Calculated properties

| Formula | Space group | Theory | Result |
|---|---|---|---|
| Y2ZrGa9 | P4/mmm, no. 123 | DFT (r2SCAN) | ρλ product along the least favorable axis 15.4 ×10⁻¹⁶ Ω m² |
| MgHf4Rh5 | P4/mmm | DFT (r2SCAN) | ρλ product along the least favorable axis 55.2 ×10⁻¹⁶ Ω m² |
| TaNb5 | Cmmm, no. 65 | DFT (r2SCAN) | ρλ product along the least favorable axis 5.19 ×10⁻¹⁶ Ω m² |
| La2Ir2In3 | C2/m, no. 12 | DFT (r2SCAN) | ρλ product along the least favorable axis 27.8 ×10⁻¹⁶ Ω m² |
| Y2Mg2Co | C2/c, no. 15 | DFT (r2SCAN) | ρλ product along the least favorable axis 33.9 ×10⁻¹⁶ Ω m² |
| Fe3Rh2Pd | P4/mmm, no. 123 | DFT (r2SCAN) | ρλ product along the least favorable axis 14.1 ×10⁻¹⁶ Ω m²; transport spin polarisation 62 % |
| MnCu6Ge2 | C2/m, no. 12 | DFT (r2SCAN) | ρλ product along the least favorable axis 18.9 ×10⁻¹⁶ Ω m² |
| La2Co3CuAs4 | P-4m2, no. 115 | DFT (r2SCAN) | ρλ product along the least favorable axis 101 ×10⁻¹⁶ Ω m² |
| Ba3Pt4Sb4 | Immm | r²SCAN+rVV10 | ρλ product along the least favorable axis 79.1 ×10⁻¹⁶ Ω m² |
| SrNiHf2N4 | Cmcm | DFT (r2SCAN) | ρλ product along the least favorable axis 412 ×10⁻¹⁶ Ω m² |
| Sc8Ti | I4/mmm, no. 139 | DFT (r2SCAN) | ρλ product along the least favorable axis 24.9 ×10⁻¹⁶ Ω m²; transport spin polarisation 16 % |
| ScRh6Ga5 | Cmmm, no. 65 | DFT (r2SCAN) | ρλ product along the least favorable axis 21.9 ×10⁻¹⁶ Ω m² |